{"compound": "Ca2 In3 Rh1", "space_group": "P6₃/mmc, no. 194", "method": "r2SCAN", "unit cell volume [Å³]": 279.6, "number of formula units Z": 2}
{"compound": "BiGaO4", "space_group": "I41md", "method": "r2SCAN", "volume of the unit cell (Z = 4) [Å³]": 283.9, "volume per atom [Å³]": 11.83}
{"compound": "Pd1 Rb2 Se1 Te1", "space_group": "Imm2, no. 44", "method": "r2SCAN", "cell volume V (10 atoms) [Å³]": 326.4}
{"compound": "Ca2 Ni1 Pd1", "space_group": "Fm3̄m, no. 225", "method": "HSEsol", "unit-cell volume [Å³]": 324.6, "number of formula units Z": 4}
{"compound": "alpha-MoSi₂", "space_group": "I4/mmm, no. 139", "method": "r2SCAN", "volume of the unit cell [Å³]": 80.28, "number of atoms in the cell": 6}
{"compound": "O4 Sn1 Zr1", "space_group": "Pmma, no. 51", "method": "r2SCAN", "unit cell volume (12 atoms) [Å³]": 247.3}
{"compound": "Mn₃SnN antiperovskite", "method": "r2SCAN", "cell volume (5 atoms) [Å³]": 68.50}
{"compound": "Al1 Co2 Y1", "space_group": "Pmma, no. 51", "method": "r2SCAN", "conventional cell volume [Å³]": 134.0, "number of formula units Z": 2, "volume per atom [Å³]": 16.75}
{"compound": "spinel CdAl₂O₄", "space_group": "Fd3̄m, no. 227", "method": "r2SCAN", "unit cell volume [Å³]": 586.3, "number of formula units Z": 8}
{"compound": "Hg3 Se4 Tl2", "space_group": "C2/c, no. 15", "method": "B3LYP", "remark": "it relaxed far from the starting structure", "unit-cell volume (36 atoms) [Å³]": 1327, "volume per atom [Å³]": 36.87}
{"compound": "Au2 Li1 P2 Y1", "space_group": "P3̄m1, no. 164", "method": "r2SCAN", "conventional cell volume (Z = 1) [Å³]": 110.2}
{"compound": "Cd1 Cl2 Cu2 O8 Te3", "space_group": "P2/c, no. 13", "method": "r2SCAN+rVV10", "unit cell volume [Å³]": 524.8, "number of atoms in the cell": 32}
{"compound": "Mg1 O1 S1", "space_group": "Imm2, no. 44", "method": "r2SCAN+D3(BJ)-ATM", "conventional cell volume (Z = 2) [Å³]": 86.31, "volume per atom [Å³]": 14.38}
{"compound": "N4 Nb3 Ta1", "space_group": "P6̄m2, no. 187", "method": "optB86b-vdW", "volume of the conventional unit cell [Å³]": 87.73, "number of formula units Z": 1, "volume per atom [Å³]": 10.97}
{"compound": "4H-SnS2", "space_group": "P63mc", "method": "PBE+D3(BJ)", "unit cell volume (6 atoms) [Å³]": 135.0, "volume per atom [Å³]": 22.50}
{"compound": "YCd2ZnP3", "space_group": "P63/mmc", "method": "PBEsol", "volume of the conventional unit cell (14 atoms) [Å³]": 298.3}